When the point defect Cu_{Ge} in BaCu6Ge2S8 (Pbcm) (Wyckoff 4c, x = 0.01, y = 0.25, z = 0, in the chemical potential limit that most favors the defect) is calculated with r2SCAN with HSE06 band edges, the formation energy E_f of the defect with charge -3 for a Fermi level at the top of the valence band is 4.83 eV.
We ran r2SCAN with HSE06 band edges on the point defect N_{Sb} in half-Heusler TbPtSb (optimal growth conditions for forming the defect) and found that its formation energy E_f of the defect with charge +1 for a Fermi level at the top of the valence band is 5.24 eV, its formation energy E_f of the defect with charge 0 for a Fermi level at the top of the valence band is 4.29 eV, its formation energy E_f of the defect with charge -1 for a Fermi level at the top of the valence band is 4.53 eV, its formation energy E_f of the defect with charge -3 for a Fermi level at the top of the valence band is 6.36 eV and its formation energy E_f of the defect with charge -4 for a Fermi level at the top of the valence band is 7.58 eV.
When the point defect Mn_{Li} in tetragonal LiBO2 (optimal growth conditions for forming the defect) is calculated with r2SCAN with HSE06 band edges (remark: further charges may be stable), the formation energy E_f of the defect with charge +3 for a Fermi level at the top of the valence band is -5.32 eV, the formation energy E_f of the defect with charge +2 for a Fermi level at the top of the valence band is -5.04 eV, the formation energy E_f of the defect with charge +1 for a Fermi level at the top of the valence band is -3.15 eV, the formation energy E_f of the defect with charge 0 for a Fermi level at the top of the valence band is 3.65 eV, the formation energy E_f of the defect with charge -1 for a Fermi level at the top of the valence band is 11.46 eV and the formation energy E_f of the defect with charge -2 for a Fermi level at the top of the valence band is 18.66 eV.
When the point defect Al_{Sn} in dolomite-type CaSn(BO3)2 (optimal growth conditions for forming the defect) is calculated with r2SCAN with HSE06 band edges (remark: further charges may be stable), the formation energy E_f of the defect with charge 0 for a Fermi level at the top of the valence band is 1.43 eV and the formation energy E_f of the defect with charge -1 for a Fermi level at the top of the valence band is 3.22 eV.